Computed values

Calculations on a V$_\text{O}$ center in a-La$_2$O$_3$ with HSE (remark: this method failed its lab check; a learned potential made the glass) yield a CTL standard deviation across sites, (+2/+1), relative to E$_{VBM}$ of 0.30 eV, a CTL standard deviation across sites, (+1/0), relative to E$_{VBM}$ of 0.11 eV and a CTL standard deviation across sites, (0/-2), relative to E$_{VBM}$ of 0.11 eV.